First-principles data

Calculations on Hf₆NO in P3 with r2SCAN yield a cell volume of 413.8 Å³ and a number of atoms in the cell of 24.
With PBEsol, we obtain for NiPtBi₂O₈ in P2/m a cell volume (Z = 1) of 145.4 Å³.
With r2SCAN, we obtain for MgZr in P-3m1 a cell volume (Z = 3) of 139.2 Å³.
With r2SCAN, we obtain for Ca₂InS₂Cl₃ in C2/m a cell volume of 924.5 Å³ and a number of formula units Z of 4.
Calculations on Na₂LaO₆I in R-3 with r2SCAN yield a cell volume (hexagonal axes, Z = 3) of 415.0 Å³ and a volume per atom of 13.83 Å³.
With r2SCAN, we obtain for VCoRhIr in Pmmm a cell volume (Z = 1) of 51.44 Å³.
Calculations on Cs₃ScF₆ (tricesium hexafluoroscandate) in P4/mnc with r2SCAN yield a cell volume (Z = 2) of 439.6 Å³.
Calculations on CsIF₂ in R-3m with PBEsol yield a cell volume (hexagonal axes) of 316.1 Å³ and a number of formula units Z of 3.
Calculations on Ca2AuO2Cl in R-3m with HSE06 yield a cell volume (hexagonal axes, Z = 3) of 343.0 Å³.
Calculations on Lu₆In₂O in Fm-3m with PET-OMAD-S (machine-learned potential) yield a cell volume (36 atoms) of 805.7 Å³.
Calculations on CaICl (calcium chloride iodide) in R-3m with r2SCAN+rVV10 yield a cell volume (hexagonal axes) of 585.4 Å³ and a number of formula units Z of 6.
With r2SCAN+rVV10, we obtain for Ga3Ge in Fm-3m a cell volume (16 atoms) of 291.3 Å³.
With r2SCAN, we obtain for Ni₂ZnSn in Fm-3m a cell volume (16 atoms) of 214.7 Å³ and a volume per atom of 13.42 Å³.
With r2SCAN+D3(BJ)-ATM, we obtain for Y₂GeSi₂ in Immm a cell volume (Z = 2) of 204.5 Å³.
Calculations on Nb2VC2 in P4/mbm with LAK yield a cell volume (Z = 2) of 114.4 Å³.
Calculations on Cd₂Mg₂S₃Se in Pmm2 with r2SCAN yield a cell volume of 198.6 Å³ and a number of atoms in the cell of 8.
With MACE-MPA-0 (machine-learned potential), we obtain for RbScFeN2 in P-4m2 (remark: not the ground state) a cell volume (Z = 1) of 98.47 Å³.
Calculations on fluorite-type CoSi2 in Fm-3m with BLYP yield a cell volume of 160.6 Å³ and a number of atoms in the cell of 12.
Calculations on In₂HfBr₂I₄ in C2/m with r2SCAN yield a cell volume of 692.3 Å³, a number of atoms in the cell of 18 and a volume per atom of 38.46 Å³.
With HSEsol, we obtain for CaSb2O4 in C2/m a cell volume (28 atoms) of 463.4 Å³.
With PBEsol, we obtain for Zr₂MoRh in Fm-3m a cell volume of 277.8 Å³, a number of formula units Z of 4 and a volume per atom of 17.37 Å³.
Calculations on TiTa₄Nb₄ in I4/mmm with r2SCAN yield a cell volume of 322.6 Å³ and a number of formula units Z of 2.
With PBEsol, we obtain for Rb₂CrCl₄ (dirubidium chromium tetrachloride) in I4/mmm a cell volume of 386.8 Å³, a number of atoms in the cell of 14 and a volume per atom of 27.63 Å³.
With PBE, we obtain for zincblende aluminium nitride a cell volume (Z = 4) of 85.56 Å³.
With PBEsol, we obtain for Hf₄ZrC₄N in Imm2 a cell volume of 243.6 Å³ and a number of formula units Z of 2.
With r2SCAN, we obtain for SnWO4 in P21/c a cell volume (24 atoms) of 350.9 Å³ and a volume per atom of 14.62 Å³.
Calculations on ZnP₃Br₂ in I-42d with r2SCAN yield a cell volume (Z = 16) of 3212 Å³.
Calculations on Y₃SiN₂ in P6₃/mmc with PBEsol yield a cell volume (Z = 2) of 204.5 Å³ and a volume per atom of 17.04 Å³.
Calculations on Ni₂Cr₃O₈ in Cmc2₁ with PBE+U yield a cell volume (52 atoms) of 554.3 Å³.
With r2SCAN, we obtain for Eu₂CdTl in Fm-3m a cell volume of 485.9 Å³, a number of atoms in the cell of 16 and a volume per atom of 30.37 Å³.
Calculations on OsTe₂ (osmium ditelluride) in Pa-3 with revPBE yield a cell volume (12 atoms) of 274.2 Å³ and a volume per atom of 22.85 Å³.
Calculations on Zr₄PdPt₃Si₄ in Pm with PBE yield a cell volume (Z = 1) of 198.7 Å³.